First-principles data

| Formula | Symmetry | Functional | Density of electronic states g(E) within roughly 0.2 eV on either side of the Fermi level [states/eV per atom] |
|---|---|---|---|
| HfWAlC | P-6m2 | revPBE | 0.540 |